Q: What does phonons alone in r2SCAN, at 300 K give for Al7Li (No. 225)?
A: The mean free path of electrons at 300 K in r2SCAN is 16.8 nm.

Q: What does HISS give for Cu3Ti2 (No. 139) (+1% equibiaxial strain in (001), other strain components zero) (remark: doubtful: the k-mesh, or the interpolation on it, may be too coarse)?
A: The net magnetic moment is 0.40 μB per atom.

Task: estimate the r2SCAN with HSE06 band edges result for In on Ag's site in Ag2InAlO4 (P-3m1) (remark: further charges may be stable).
Answer: zero phonon line (electron capture at charge +2) 1.10 eV, relaxation energy (electron capture at charge +2) 0.36 eV, mean phonon energy (electron capture at charge +2) 59 meV, lower bound on the Huang Rhys factor (electron capture at charge +2) 6.2, classical barrier to nonradiative capture (electron capture at charge +2) 0.37 eV and emission peak if radiative (electron capture at charge +2) 0.74 eV

Task: estimate the DFT (r2SCAN) result for ordered Mg0.8Hg0.2Se(11-23) surface (No. 160).
Answer: surface energy 0.53 J/m²

Task: estimate the DFT (r2SCAN) result for Mg3Pd2Sn (Cmmm).
Answer: electrons per atom (filled shells, Pd 4d) 9.6, band centre from the Fermi level (filled shells, Pd 4d) -3.18 eV, electrons per atom (filled shells, Sn 5s) 1.6, band centre from the Fermi level (filled shells, Sn 5s) -7.83 eV, electrons per atom (filled shells, Sn 5p) 3.7 and band centre from the Fermi level (filled shells, Sn 5p) -3.20 eV

Q: What does AFQMC on cohesion (with the RPA's size correction) give for CaMg2N2 (No. 164)?
A: The cohesive energy by AFQMC is 3.89 eV per atom and the share of the cohesive energy that comes from correlation is 45.1 %.

Q: What does r2SCAN+rVV10 give for Mo(110)/ZrN(110)?
A: The work of separation is 3.87 J/m², the work of adhesion (at most twice the metal's surface energy) is 3.87 J/m², the contact angle is 82 degrees and the spacing is 2.14 Å.

Task: estimate the PET-MAD-S 1.6 (machine-learned potential) result for Hg2MgSeTe2(010) surface (No. 8) (slab thickness = 9.0 Å).
Answer: surface energy 0.25 J/m²

Q: What does r2SCAN+U+rVV10 give for Al2FeO4 (No. 141)?
A: The formation energy is -2.86 eV per atom.
Measurements on Al2FeO4 (cubic, Fd-3m) find a formation enthalpy of -1975 kJ/mol, or -2.924 eV/atom.

Q: What does DFT (r2SCAN) give for FeGa2Hf6 (No. 189)?
A: The volume is 19.2 Å³ per atom.

Task: estimate the r2SCAN+rVV10 result for ThTe2 (Immm).
Answer: volume 32.1 Å³ per atom

Task: estimate the DFT (r2SCAN) result for AgY2Zn16 (No. 160).
Answer: wavelength (dip in reflectance) 650 nm and reflectance (dip in reflectance) 55 %

Task: estimate the r2SCAN+rVV10 result for C3NY8 (No. 166).
Answer: density 4.72 g/cm³

Task: estimate the r2SCAN+rVV10 result for GeKSe3Tl (No. 12).
Answer: band centre from the valence band top (filled shells, Ge 4s) -9.36 eV, electrons per atom (filled shells, Ge 4p) 2.3, electrons per atom (filled shells, Se 4p) 4.6 and band centre from the valence band top (filled shells, Se 4p) -1.89 eV

Task: estimate the r2SCAN+rVV10 result for P4/nmm LaOBr(001) on P-43m Cu3NbSe4(100).
Answer: shortest distance across 2.47 Å

Q: What does vdW-DF3-opt2 give for neutral B in an interstitial position in GeLa2Rh (No. 38) (24-atom supercell)?
A: The density of states within about 0.4 eV of the Fermi level is 0.765 states/eV per atom.